First-principles data

Within DFT-r2SCAN, Ca3AgGa2 (space group Cmmm, #65) is found to have a density of electronic states at εF of 0.53 per eV per atom.
La2SiBC (space group P21/m) was studied in DFT-r2SCAN, where its density of electronic states at εF equals 0.55 per eV per atom.
TiRu6Ga5 (space group Cmmm, #65) was studied in DFT-r2SCAN, where its density of electronic states at εF equals 0.78 per eV per atom.
Within DFT-r2SCAN, MgSn (space group R-3m, #166) is found to have a density of electronic states at εF of 0.26 per eV per atom.
LaInSnBi (space group Pmmm) was studied in r2SCAN+rVV10, where its density of electronic states at εF equals 0.47 per eV per atom.
Na2AgNpSe4 (space group P2/m, #10) was studied in DFT-r2SCAN, where its density of electronic states at εF equals 0.35 per eV per atom.
Within DFT-r2SCAN, MgTiAg2 (space group Fm-3m, #225) is found to have a density of electronic states at εF of 0.55 per eV per atom.
Within DFT-r2SCAN, V3FeAs4 (space group Pm, #6) is found to have a density of electronic states at εF of 0.34 per eV per atom.